Simulation summary

compound; space group; case; method; result
tetragonal lithium yttrium borohydride; P-42m, No. 111; -; r2SCAN and r2SCAN+rVV10; "largest Pockels coefficient 2.06 pm/V; largest n3r 8.10 pm/V; largest n3r over the permittivity along the field 1.94 pm/V"
Ca5ZnPb3; P63/mcm; (10-10) surface, 8.1 Å film; HSE06; density of states within about 0.2 eV of the Fermi level 0.707 states/eV per atom
orthorhombic TiCoAs; Pnma, No. 62; -; r²SCAN; "electrons per atom (filled shells, Ti 3d) 3.0; band centre from the Fermi level (filled shells, Ti 3d) -2.32 eV; electrons per atom (filled shells, Co 3d) 8.0; band centre from the Fermi level (filled shells, Co 3d) -1.93 eV; electrons per atom (filled shells, As 4s) 1.5; band centre from the Fermi level (filled shells, As 4s) -12.73 eV"
monoclinic BaMgB2O5; C2, No. 5; -; r²SCAN; mean electron effective mass 0.54 electron masses
Cs3BeCl5; I4/mcm; -; r2SCAN+rVV10; mean electron effective mass 0.40 electron masses
monoclinic KYb(BH4)4; C2/c, No. 15; -; r²SCAN; elastic constant (C46) -0.1 GPa
K2PtNpO6; I4/mmm; -; r²SCAN; "electrons per atom (filled shells, K 3p) 6.0; band centre from the Fermi level (filled shells, K 3p) -13.22 eV; electrons per atom (filled shells, Pt 5d) 7.7; band centre from the Fermi level (filled shells, Pt 5d) -3.56 eV; electrons per atom (filled shells, Np 6d) 1.8; band centre from the Fermi level (filled shells, Np 6d) -4.62 eV"
monoclinic Mg6Ga3Si2Ge; C2, No. 5; (001) biaxial strain, ε = -2.4%; r²SCAN; "longest distance from Mg to its first shell of neighbours 2.953 Å; strain normal to the (001) plane 1.833 %"